DFT results

Q: What does r2SCAN+rVV10 give for C5H3CoN8NaO2 (C2/c)?
A: The mean Bader basin volume (Na) is 8.3 Å³, the mean Bader basin volume (Co) is 9.7 Å³, the mean Bader basin volume (C) is 8.4 Å³, the mean Bader basin volume (O) is 16.2 Å³, the mean Bader basin volume (N) is 14.4 Å³ and the mean Bader basin volume (H) is 6.1 Å³.

Q: What does r²SCAN give for NbMn5Ru4 (Cmmm)?
A: The density is 9.21 g/cm³, the energy above competing phases is 121 meV/atom, the cohesive energy is 4.86 eV/atom and the states at Fermi level is 0.82 per eV per atom.